Simulation summary

Ba2In4Ga3Al (P-4m2) | r²SCAN | reflectance (λ = 450 nm): 66 % | reflectance (λ = 550 nm): 60 % | reflectance (λ = 633 nm): 58 % | reflectance (λ = 650 nm): 58 %
tetragonal LaRhCN (P4/nmm, tetragonal) | r²SCAN | reflectance (λ = 450 nm): 41 % | reflectance (λ = 550 nm): 34 % | reflectance (λ = 633 nm): 32 % | reflectance (λ = 650 nm): 33 %
La8Sn3Te4S (R-3m) | r2SCAN+rVV10 | reflectance (λ = 450 nm): 32 % | reflectance (λ = 550 nm): 36 % | reflectance (λ = 633 nm): 35 % | reflectance (λ = 650 nm): 35 %
Ta2WMo3 (Cmmm) | r²SCAN | reflectance (λ = 450 nm): 53 % | reflectance (λ = 550 nm): 51 % | reflectance (λ = 633 nm): 56 % | reflectance (λ = 650 nm): 58 %
monoclinic La$_2$IrCu$_2$ (C2/m, monoclinic) | r²SCAN | reflectance (λ = 450 nm): 50 % | reflectance (λ = 550 nm): 50 % | reflectance (λ = 633 nm): 53 % | reflectance (λ = 650 nm): 53 %
orthorhombic LaCu$_2$Sb$_2$ (Cmcm, orthorhombic) | r²SCAN | reflectance (λ = 450 nm): 47 % | reflectance (λ = 550 nm): 46 % | reflectance (λ = 633 nm): 48 % | reflectance (λ = 650 nm): 48 %
orthorhombic Y$_2$PtSn$_4$ (Amm2, orthorhombic) | r²SCAN | reflectance (λ = 450 nm): 54 % | reflectance (λ = 550 nm): 55 % | reflectance (λ = 633 nm): 57 % | reflectance (λ = 650 nm): 57 %
Sr2Ag3AuZn4 (P-4m2) | r²SCAN | reflectance (λ = 450 nm): 74 % | reflectance (λ = 550 nm): 74 % | reflectance (λ = 633 nm): 76 % | reflectance (λ = 650 nm): 75 %
Y3Mg2Zr2 (Cmmm) | r²SCAN | reflectance (λ = 450 nm): 53 % | reflectance (λ = 550 nm): 54 % | reflectance (λ = 633 nm): 57 % | reflectance (λ = 650 nm): 57 %
monoclinic Y$_6$AgS$_5$ (C2/m, monoclinic) | r²SCAN | reflectance (λ = 450 nm): 46 % | reflectance (λ = 550 nm): 62 % | reflectance (λ = 633 nm): 67 % | reflectance (λ = 650 nm): 68 %
Hf2FeCo (P4/mmm) | r²SCAN | reflectance (λ = 450 nm): 47 % | reflectance (λ = 550 nm): 49 % | reflectance (λ = 633 nm): 47 % | reflectance (λ = 650 nm): 46 %
Sr2IrGe (Amm2) | r²SCAN | reflectance (λ = 450 nm): 50 % | reflectance (λ = 550 nm): 47 % | reflectance (λ = 633 nm): 53 % | reflectance (λ = 650 nm): 52 %
CaAgGa (Imm2) | r²SCAN | reflectance (λ = 450 nm): 63 % | reflectance (λ = 550 nm): 63 % | reflectance (λ = 633 nm): 61 % | reflectance (λ = 650 nm): 62 %
AgGa (P-6m2) | r²SCAN | reflectance (λ = 450 nm): 76 % | reflectance (λ = 550 nm): 81 % | reflectance (λ = 633 nm): 82 % | reflectance (λ = 650 nm): 82 %
orthorhombic LaCo$_5$P$_2$ (Immm, orthorhombic) | r²SCAN | reflectance (λ = 450 nm): 50 % | reflectance (λ = 550 nm): 55 % | reflectance (λ = 633 nm): 57 % | reflectance (λ = 650 nm): 58 %
tetragonal YNi$_2$Sb$_2$ (P4/nmm, tetragonal) | r²SCAN | reflectance (λ = 450 nm): 47 % | reflectance (λ = 550 nm): 52 % | reflectance (λ = 633 nm): 53 % | reflectance (λ = 650 nm): 53 %
hexagonal GdPo (P$\bar{6}$m2, hexagonal) | r2SCAN+rVV10 | reflectance (λ = 450 nm): 34 % | reflectance (λ = 550 nm): 35 % | reflectance (λ = 633 nm): 34 % | reflectance (λ = 650 nm): 34 %
orthorhombic Zr$_3$SiO (Cmcm, orthorhombic) | r²SCAN | reflectance (λ = 450 nm): 45 % | reflectance (λ = 550 nm): 52 % | reflectance (λ = 633 nm): 51 % | reflectance (λ = 650 nm): 51 %
tetragonal Sr$_2$Ca$_4$As$_3$F$_2$ (I4/mmm, tetragonal) | r²SCAN | reflectance (λ = 450 nm): 29 % | reflectance (λ = 550 nm): 21 % | reflectance (λ = 633 nm): 17 % | reflectance (λ = 650 nm): 18 %
tetragonal LaPd$_2$Al$_2$ (I4/mmm, tetragonal) | r²SCAN | reflectance (λ = 450 nm): 42 % | reflectance (λ = 550 nm): 61 % | reflectance (λ = 633 nm): 69 % | reflectance (λ = 650 nm): 70 %
monoclinic NbB$_3$ (C2/c, monoclinic) | r²SCAN | reflectance (λ = 450 nm): 48 % | reflectance (λ = 550 nm): 55 % | reflectance (λ = 633 nm): 57 % | reflectance (λ = 650 nm): 57 %
orthorhombic Sc$_4$BiSe$_2$ (Cmcm, orthorhombic) | r²SCAN | reflectance (λ = 450 nm): 30 % | reflectance (λ = 550 nm): 40 % | reflectance (λ = 633 nm): 47 % | reflectance (λ = 650 nm): 47 %
tetragonal Sc$_2$Ir$_4$GaSi$_3$ (P$\bar{4}$m2, tetragonal) | r²SCAN | reflectance (λ = 450 nm): 48 % | reflectance (λ = 550 nm): 46 % | reflectance (λ = 633 nm): 52 % | reflectance (λ = 650 nm): 54 %
monoclinic Ba$_4$Rh$_3$C$_5$ (C2/m, monoclinic) | r²SCAN | reflectance (λ = 450 nm): 37 % | reflectance (λ = 550 nm): 39 % | reflectance (λ = 633 nm): 34 % | reflectance (λ = 650 nm): 33 %